Task: estimate the DFT-PBE result for trigonal B2AlP2As [P3m1].
Answer: DOS near EF (about ±0.2 eV) 0.218 states/eV per atom

Task: estimate the DFT-PBE result for TlInBi2 [P4/mmm].
Answer: DOS near EF (about ±0.2 eV) 0.586 states/eV per atom

Q: What does vdW-DF-cx give for MoSi2-type Ti2Pd (-0.75% biaxial strain in the (001) plane)?
A: The DOS near EF (about ±0.2 eV) is 0.632 states/eV per atom and the mean magnitude of the group velocity on the Fermi surface is 4.147 10⁵ m/s.

Q: What does PBEsol+SOC give for AlB2-type TaB2 [P6/mmm] (+5.4% shear strain between [1-100] and [0001])?
A: The DOS near EF (about ±0.2 eV) is 0.314 states/eV per atom and the mean magnitude of the group velocity on the Fermi surface is 8.671 10⁵ m/s.

Task: estimate the DFT-PBE result for cubic Ni2AgSn [Fm-3m].
Answer: DOS near EF (about ±0.2 eV) 0.549 states/eV per atom and mean magnitude of the group velocity on the Fermi surface 6.310 10⁵ m/s

Task: estimate the r²SCAN+rVV10 result for tetragonal ordered Hf0.5Zr0.5N [P4/nmm].
Answer: DOS near EF (about ±0.2 eV) 0.296 states/eV per atom

Q: What does DFT (LDA) give for a two-dimensional crystal of Cr2S2Se (remark: doubtful: the cells may be in different spin or electronic states, so their differences needn't come from the stated change)?
A: The DOS near EF (about ±0.2 eV) is 0.937 states/eV per atom, the spin polarization near the Fermi level is 12.13 % and the highest spin moment of any atom is 2.219 μ_B.

Task: estimate the DFT-PBEsol result for NaIn [Fd-3m] (+2.4% biaxial strain in the (001) plane).
Answer: DOS near EF (about ±0.2 eV) 0.236 states/eV per atom, mean magnitude of the group velocity on the Fermi surface 7.416 10⁵ m/s, Drude plasma energy ħω_p averaged over directions 3.777 eV, bare in-plane plasma frequency ωp,ab 3.951 eV, free-carrier plasma energy in the c direction 3.402 eV and direction-averaged ρλ 28.42 10⁻¹⁶ Ω m²

Task: estimate the DFT-r2SCAN result for NbVRuC [P-6m2].
Answer: DOS near EF (about ±0.2 eV) 0.671 states/eV per atom

Q: What does DFT-r2SCAN give for cubic TaMo [Pm-3m]?
A: The DOS near EF (about ±0.2 eV) is 0.619 states/eV per atom and the mean magnitude of the group velocity on the Fermi surface is 7.591 10⁵ m/s.

Task: estimate the DFT-r2SCAN result for CsCl-type YZn (+3% uniaxial strain along [001], other dimensions held).
Answer: DOS near EF (about ±0.2 eV) 0.901 states/eV per atom, mean magnitude of the group velocity on the Fermi surface 3.794 10⁵ m/s, Drude plasma energy ħω_p averaged over directions 4.400 eV, bare in-plane plasma frequency ωp,ab 4.319 eV, free-carrier plasma energy in the c direction 4.559 eV and direction-averaged ρλ 12.12 10⁻¹⁶ Ω m²

Task: estimate the DFT-r2SCAN result for NiAs-type ScTe [P63/mmc] (-1.2% uniaxial strain along [0001]).
Answer: DOS near EF (about ±0.2 eV) 0.695 states/eV per atom, mean magnitude of the group velocity on the Fermi surface 3.661 10⁵ m/s, Drude plasma energy ħω_p averaged over directions 3.069 eV, bare in-plane plasma frequency ωp,ab 2.462 eV, free-carrier plasma energy in the c direction 4.017 eV and direction-averaged ρλ 20.70 10⁻¹⁶ Ω m²